At the r2SCAN+rVV10 level, C3H2KN5O5 [P21/c] shows an energy above hull of 577 meV/atom, a cohesive energy of 4.55 eV/atom and a density of 2.13 g/cm³.
At the r2SCAN+rVV10 level, C6Br2F4 [P21/c] shows an energy above hull of 286 meV/atom, a cohesive energy of 4.96 eV/atom and a density of 2.82 g/cm³.
According to r²SCAN, YHTe [P-6m2] has an energy above hull of 0.0 meV/atom, a cohesive energy of 4.25 eV/atom, a density of 6.14 g/cm³ and a formation energy with spin-orbit coupling of -1.334 eV/atom.
According to r²SCAN, Ca2NAt [P63/mmc] has an energy above hull of 0.0 meV/atom, a density of 5.30 g/cm³ and a formation energy with spin-orbit coupling of -1.169 eV/atom.